[LDA] OsPt6Ni (P4/mmm): volume per atom = 14.1 Å³/atom